Computed values

crystal	space group	method	result
AlAuCaO$_4$	P2$_1$/c	r2SCAN	conventional cell volume 340.2 Å³; number of formula units Z 4
body-centered cubic vanadium	-	PBE	volume of the unit cell 27.19 Å³; number of atoms in the cell 2
Al$_2$Au$_2$SeS$_3$	C2	r2SCAN	volume of the unit cell (16 atoms) 349.2 Å³; volume per atom 21.82 Å³
Fe$_6$LiGe$_4$	R$\bar{3}$m	r2SCAN	unit-cell volume (hexagonal axes, Z = 3) 433.6 Å³
Rb2NaAgTiSe4	C222	AM05	cell volume V 576.4 Å³; number of atoms in the cell 18
AlPtBa	R$\bar{3}$m	r2SCAN+rVV10	conventional cell volume (hexagonal axes) 539.8 Å³; number of formula units Z 6; volume per atom 29.99 Å³
gallium(II) sulfide	R$\bar{3}$m	PET-OMAD-S+D3(BJ) (machine-learned potential)	unit cell volume (hexagonal axes) 243.0 Å³; number of atoms in the cell 12
CaAt2	P-3m1	rev-vdW-DF2	unit-cell volume 129.1 Å³; number of atoms in the cell 3; volume per atom 43.05 Å³